Simulation summary

## SrOsRuO₆ in #149
revTPSS results
conventional cell volume (9 atoms): 126.5 Å³